Calculated properties

Formula	Symmetry	Functional	Result
Rh2 Sc3 Sn1	No. 123	r²SCAN	unit cell volume 112.0 Å³; number of atoms in the cell 6; volume per atom 18.67 Å³
Ag2 Se4 Si1 Zn1	No. 7	r²SCAN	cell volume 387.1 Å³; number of formula units Z 2
Bi1 Cd1 Cs2 H1	No. 11	r2SCAN+rVV10	volume of the conventional unit cell (Z = 2) 385.1 Å³; volume per atom 38.51 Å³
Co1 Ga2 Rh1	No. 123	r²SCAN	conventional cell volume (4 atoms) 50.64 Å³
Bi1 Mo3	No. 12	r2SCAN+rVV10	cell volume 3162 Å³; number of formula units Z 40
Hg3 Mg2 S1 Se4	No. 160	PET-OMat-S (machine-learned potential)	conventional cell volume (hexagonal axes) 854.1 Å³; number of formula units Z 3
molybdenum disilicide (MoSi₂)	No. 62	r²SCAN	unit-cell volume 169.0 Å³; number of formula units Z 4
Mg2 O3 Sn1	No. 71	GGA-PBE	cell volume V 146.6 Å³; number of formula units Z 2; volume per atom 12.21 Å³
ordered HfSe₀.₅S₁.₅	No. 8	PET-MAD-S 1.6+D3(BJ) (machine-learned potential)	cell volume 277.1 Å³; number of atoms in the cell 12
Cu1 Rb1 S6 Y2	No. 12	r2SCAN+rVV10	unit cell volume 919.6 Å³; number of formula units Z 4
Cl2 O1 Te1 Ti2	No. 25	rev-vdW-DF2	volume of the conventional unit cell 123.1 Å³; number of formula units Z 1
ZrSn4S10	P-3m1	PET-OMat-S+D3(BJ) (machine-learned potential)	unit-cell volume (15 atoms) 336.7 Å³
Cr1 Cs2 F6 In1	No. 225	r2SCAN+U	volume of the conventional unit cell 757.6 Å³; number of atoms in the cell 40; volume per atom 18.94 Å³
Cd1 Mg1 S6 Zn4	No. 25	GGA-PBEsol	cell volume V (12 atoms) 247.2 Å³
Ca1 In2 Sb1	No. 12	LDA	unit-cell volume 200.5 Å³; number of formula units Z 2
In3Ga4Sb6As	Cm	r²SCAN	cell volume V 853.5 Å³; number of atoms in the cell 28; volume per atom 30.48 Å³